Simulation summary

[DFT (PBEsol)] intermetallic CdLaAg2 (R-3m, rhombohedral): Θ_D (elastic) = 184.6 K
[MACE-MPA-0 (machine-learned potential)] chromium molybdenum iron silicide (CrMo2Fe6Si3) (Immm, orthorhombic): Θ_D (elastic) = 457.4 K
[DFT (PBEsol)] intermetallic TaZrWMo (P4mm, tetragonal): Θ_D (elastic) = 245.8 K
[DFT (r2SCAN)] BeCdSeTe (I212121, orthorhombic): Θ_D (elastic) = 250.7 K
[DFT (r2SCAN)] Fr3Cu2AgSb2 (C2/m): Θ_D (elastic) = 93.74 K
[DFT (PBEsol)] HgZn7Te8 (P3m1): Θ_D (elastic) = 207.8 K
[DFT (PBEsol)] Ga2Al2N3Sb (C2, monoclinic): Θ_D (elastic) = 480.1 K
[hybrid DFT (HSE06)] ordered Rb2Zr0.5Ti0.5P2 (I222, orthorhombic): Θ_D (elastic) = 183.8 K
[DFT (PBEsol)] KNa2AsO4 (I-42m): Θ_D (elastic) = 349.3 K
[DFT (PBEsol)] Na2ScO6Cl (R-3, rhombohedral): Θ_D (elastic) = 711.3 K
[DFT (PBEsol)] La2ZrScGe2 (Immm): Θ_D (elastic) = 205.8 K
[DFT (PBEsol)] ordered MgSn0.5Si0.5N2 (I-42m, tetragonal): Θ_D (elastic) = 616.8 K
[DFT (PBEsol)] sodium bismuth telluride (NaBiTe2) (R3m, rhombohedral): Θ_D (elastic) = 149.8 K
[DFT (PBEsol)] intermetallic Hf2MoIn (P4/mmm, tetragonal): Θ_D (elastic) = 273.7 K
[DFT (PBEsol)] intermetallic Rh2PtCu3 (Amm2, orthorhombic): Θ_D (elastic) = 355.9 K
[DFT (PBEsol)] ordered Sr2PCl0.5Br0.5 (P2/m, monoclinic): Θ_D (elastic) = 251.6 K
[DFT (LDA)] intermetallic Mg2Cd2CoCu3 (P4mm, tetragonal), 1 + 1 superlattice: Θ_D (elastic) = 300.9 K
[MACE-MPA-0 (machine-learned potential)] Ga3BP3Sb (Amm2, orthorhombic): Θ_D (elastic) = 311.1 K
[PET-MAD-S 1.6 (machine-learned potential)] CsRbK4Te2H2 (I4/mmm): Θ_D (elastic) = 178.0 K
[DFT (r2SCAN)] intermetallic TaRhNi2 (P4/mmm, tetragonal): Θ_D (elastic) = 441.0 K
[DFT (PBEsol)] Hf2ZnC (R-3m): Θ_D (elastic) = 346.5 K
[DFT (r2SCAN)] Bi6TeO12 (R-3, rhombohedral): Θ_D (elastic) = 232.2 K
[DFT (PBEsol)] rubidium zinc oxide (Rb2ZnO2) (I4/mmm, tetragonal): Θ_D (elastic) = 211.2 K
[PET-MAD-S 1.6+D3(BJ) (machine-learned potential)] Rb2PdCl2FBr (Amm2, orthorhombic): Θ_D (elastic) = 170.6 K
[BEEF-vdW] ordered CsMg0.5Cd0.5As (P-4m2, tetragonal): Θ_D (elastic) = 166.4 K
[DFT (PBEsol)] ZrZn2Ge (P4/mmm): Θ_D (elastic) = 379.9 K
[PET-OMAD-S (machine-learned potential)] intermetallic Hf2CuPd (P4mm, tetragonal), 1 + 1 superlattice: Θ_D (elastic) = 272.9 K
[PET-OMat-S (machine-learned potential)] Sn4PbGeS2Te4 (Cm, monoclinic): Θ_D (elastic) = 165.1 K
[DFT (PBEsol)] zinc silicon nitride (R-3m, rhombohedral): Θ_D (elastic) = 752.7 K
[DFT (LDA)] TiGaH6 (R-3m): Θ_D (elastic) = 722.9 K
[WC] ordered Si0.5Ge0.5 (P-6m2, hexagonal): Θ_D (elastic) = 438.6 K
[PET-OMAD-S+D3(BJ) (machine-learned potential)] Al5GaSb5As (P1, triclinic): Θ_D (elastic) = 279.8 K